DFT results

At the r2SCAN+rVV10 level, Sr3As4 (space group Fdd2, #43) shows a total magnetic moment of 0.00 μB per formula unit.
At the r2SCAN+rVV10 level, Ga2Ir (space group Fm-3m, #225) shows a total magnetic moment of 0.00 μB per formula unit.
According to r2SCAN, Nb2TiCaBa4O12 (space group P6_3mc, #186) has a total magnetic moment of 0.00 μB per formula unit.
According to r2SCAN, AgPt (space group P4/mmm, #123) has a total magnetic moment of 0.00 μB per formula unit.
According to r2SCANh, Hg12Cd11CrO24 (space group C2/m) (remark: the magnetic order is undecided) has a total magnetic moment of 2.89 μB per formula unit.
At the r2SCAN+rVV10 level, Al4As2S3 (space group Pna21) shows a total magnetic moment of 0.00 μB per formula unit.
At the r2SCAN level, AlBaBO4 (space group P2_1/c, #14) shows a total magnetic moment of 0.00 μB per formula unit.
At the r2SCAN level, Al4CoRhIr2 (space group P4/mmm, #123) (remark: another spin order may be lower) shows a total magnetic moment of 0.55 μB per formula unit.
According to r2SCAN, In6Ba11O3 (space group I4/mcm, #140) has a total magnetic moment of 0.00 μB per formula unit.
At the r2SCAN level, silver subfluoride (Ag2F) shows a total magnetic moment of 0.00 μB per formula unit.
At the r2SCAN level, GaMg7 (space group Fm-3m, #225) shows a total magnetic moment of 0.00 μB per formula unit.
At the r2SCAN+rVV10 level, Bi2Th3NaSb2 (space group R-3m, #166) shows a total magnetic moment of 0.00 μB per formula unit.